Mn2Pt9Sb in P4/mmm; DFT (r2SCAN); largest site-resolved magnetic moment 4.13 Bohr magnetons; saturation magnetization 0.00 T; absolute value of the spin polarization at EF 0.00 %; FM stabilisation energy against the most favourable competing order -4 meV per magnetic atom
Ti4O3N2 in P4/mmm; DFT (r2SCAN); largest site-resolved magnetic moment 0.26 Bohr magnetons; saturation magnetization 0.00 T; absolute value of the spin polarization at EF 0.00 %; FM stabilisation energy against the most favourable competing order -36 meV per magnetic atom